First-principles data

compound; space group; system; method; remark; result
Y2Ru2O7; Fd-3m; (110) surface, ending in half a plane of YRu over 2 O, from the bulk band edges; HSE; -; surface electron affinity 3.74 eV
tetragonal TlAgI₂; I4/mcm; -; HSE06 with spin–orbit coupling; -; undoped conductivity over relaxation time (900 K) 9.2e-05 ×10¹⁸ per Ω m s
MgHfS3; R-3; -; r2SCAN with the gap of HSE06, with independent particles; -; "film's extinction coefficient k at 193 nm 1.21; film's refractive index n at 193 nm 2.74"
Ba3MgGe2; Ibam; -; r²SCAN; -; "rms displacement along one axis at 298 K (Ba) 0.133 Å; rms displacement along one axis at 298 K (Mg) 0.125 Å; rms displacement along one axis at 298 K (Ge) 0.121 Å"
Th6Ni5Bi8; I-4; -; HSE; -; "calculated least direct gap 0.88 eV; calculated band gap with spin-orbit coupling 0.45 eV"
monoclinic BaSi(PO₄)₂; C2/m; K at the Ba position (KBa); r2SCAN with HSE06 band edges; further charges may be stable; "zero phonon line (electron capture at charge 0) 6.19 eV; relaxation energy (electron capture at charge 0) 1.29 eV; mean phonon energy (electron capture at charge 0) 87 meV; lower bound on the Huang Rhys factor (electron capture at charge 0) 14.9; classical barrier to nonradiative capture (electron capture at charge 0) 4.62 eV; emission peak if radiative (electron capture at charge 0) 4.89 eV"
tetragonal AgCd₂GaSe₄; I4̄2m; (110) slab, top layer AgGaSe₂, then Se, from the bulk band edges; HSE; -; surface electron affinity 4.68 eV
orthorhombic ScSbS₃; Pnma; -; r2SCAN+rVV10; -; volume 23.0 Å³/atom